DFT results

| Formula | Symmetry | Case | Method | Remark | Result |
|---|---|---|---|---|---|
| Ni3Se4V | P-42m | +1% biaxial strain in the (001) plane | optB88-vdW | - | calculated band gap 0.00 eV |
| strontium yttrate | Fd-3m | point defect Zr_Y | r2SCAN with HSE06 band edges | further charges may be stable | zero phonon line (hole capture at charge 0) 4.73 eV; relaxation energy (hole capture at charge 0) 1.08 eV; mean phonon energy (hole capture at charge 0) 62 meV; lower bound on the Huang Rhys factor (hole capture at charge 0) 17.3; classical barrier to nonradiative capture (hole capture at charge 0) 3.10 eV; emission peak if radiative (hole capture at charge 0) 3.66 eV |
| Rb3SeTe3V | R3m | - | r2SCAN+rVV10 | - | volume 39.1 Å³ per atom |
| N7NaP4 | C2/c | at 600 K | r2SCAN | - | lattice thermal conductivity within one 100 nm grain (a) 4.2 W/(m K); lattice thermal conductivity within one 100 nm grain (b) 5.6 W/(m K); lattice thermal conductivity within one 100 nm grain (c) 9.9 W/(m K) |
| type-A NiSi2(111)/Si(111) interface with N substituted for Si | - | 1.95×10¹⁴ per cm² | r2SCAN | another sort of site lies lower; an idealized interface; this method failed its lab check | segregation energy (from the interior of Si) -0.74 eV; segregation energy (from the interior of NiSi2) -1.29 eV; partition energy (inside NiSi2 less inside Si) 0.55 eV; shift of the electron barrier (doped less clean) -0.03 eV |
| Ca16N7O41Ta7Zr9 | P1 | - | HSE06 | - | calculated band gap 3.39 eV |
| Ni4In6BiSb | Amm2 | - | r2SCAN | - | density 9.184 g/cm³; mean distance to the nearest neighbour 2.718 Å; lattice constant a 5.489 Å; lattice constant b 8.987 Å; lattice constant c 9.195 Å; mean distance from Bi to its 15 nearest neighbours 3.214 Å |
| CaClFeO2 | C2/m | - | r2SCAN+U | - | electron density of states mass 16 m_e; effective density of conduction states at 300 K 1.6e+21 per cm³; distance to the next conduction band of its spin 0.02 eV; hole mass 30 m_e; hole density of states mass 15 m_e; effective density of valence states at 300 K 1.5e+21 per cm³ |
| FeLi3O5Rh | P-1 | - | HSE06 | - | calculated least direct gap 1.78 eV |
| Co3Ga | P4/mmm | - | r2SCAN | - | volume 11.5 Å³ per atom |
| Br2ClMnTl | P4/mmm | - | r2SCAN+U+rVV10 | - | field gradient Vzz (Tl) -2.20 ×10²¹ V/m²; field gradient's asymmetry (Tl) 0.00; field gradient Vzz (Mn) -2.21 ×10²¹ V/m²; field gradient's asymmetry (Mn) 0.00; quadrupole coupling size (Mn) 17.7 MHz; highest NQR line (Mn) 5.30 MHz |
| Hf3In2Zr2 | C2/m | - | r2SCAN | - | mean Bader basin volume (Hf) 21.0 Å³; mean Bader basin volume (Zr) 19.3 Å³; mean Bader basin volume (In) 26.7 Å³ |
| GaMg2O6Sb | R3 | - | r2SCAN | - | calculated band gap 4.02 eV |
| a-(La2O3)0.54(Al2O3)0.46 | - | - | r2SCAN with HSE06's shift | a learned potential made the glass | calculated Tauc gap 5.616 eV; refractive index at 633 nm 1.897 |
| Mg2Co2Ga | Immm | - | r2SCAN | - | mean Bader charge (Mg) 1.55 e; mean Bader charge (Co) -1.27 e; mean Bader charge (Ga) -0.56 e |
| Ag4P2S7 | C2/c | interstitial S, in the growth that favours it most | r2SCAN with HSE06 band edges | - | formation energy with Fermi level in mid gap 1.02 eV |